Calculated properties

- Ni3P (space group I-4): r2SCAN meta-GGA G 63 GPa, elastic modulus 173 GPa
- SbAs (space group R-3m, rhombohedral): r2SCAN meta-GGA G 10 GPa, elastic modulus 27 GPa
- Sn2Os8Nb3Sc3 (space group Pm-3m, cubic): r²SCAN+rVV10 G 128 GPa, elastic modulus 327 GPa
- Cr2O4F (space group P4/n): r2SCAN meta-GGA G 61 GPa, elastic modulus 140 GPa
- FeZrSi (space group P4/nmm, tetragonal): r2SCAN meta-GGA G 85 GPa, elastic modulus 214 GPa
- Ni2GdSi2 (space group I4/mmm, tetragonal): r2SCAN meta-GGA G 75.1 GPa, elastic modulus 191 GPa, Poisson's ratio σ 0.27, calculated density 7.32 g/cc, bulk modulus 142 GPa, universal anisotropy 0.26
- ordered Mg0.4Cd0.6Se (space group I-4m2, tetragonal): r²SCAN+rVV10 G 15.4 GPa, elastic modulus 42.1 GPa, Poisson's ratio σ 0.37, calculated density 4.73 g/cc, bulk modulus 52.5 GPa, universal anisotropy 1.3
- NbBaTlO4 (space group P2_12_12_1, orthorhombic): r2SCAN meta-GGA G 23 GPa, elastic modulus 61 GPa
- Ti2MnPtSb2 (space group R3m): r2SCAN meta-GGA G 58.8 GPa, elastic modulus 150 GPa, Poisson's ratio σ 0.27, calculated density 8.48 g/cc, bulk modulus 109 GPa, universal anisotropy 0.09
- ullmannite-type NiSbSe: r2SCAN meta-GGA G 53 GPa, elastic modulus 135 GPa
- CuLuSrS3 (space group Cmcm, orthorhombic): r²SCAN+rVV10 G 31 GPa, elastic modulus 79 GPa
- Fe2U3C5 (space group I4/mmm, tetragonal): r2SCAN meta-GGA G 68.9 GPa, elastic modulus 183 GPa, Poisson's ratio σ 0.33, calculated density 11.8 g/cc, bulk modulus 175 GPa, universal anisotropy 3.7